- rock salt BaS (Fm-3m, #225): PBEsol mean linear thermal expansivity at 300 K 12.92 10⁻⁶/K, Grüneisen parameter at 300 K 1.438, heat capacity at 300 K under constant pressure 48.86 J/(mol K), entropy at 298.15 K 78.82 J/(mol K) [observed: linear thermal expansion coefficient 12 10⁻⁶/K (cubic, 298 to 1273 K), heat capacity 49.4 J/(mol K) (298.15 K), standard entropy 78.2 J/(mol K) (cubic, 298 K)]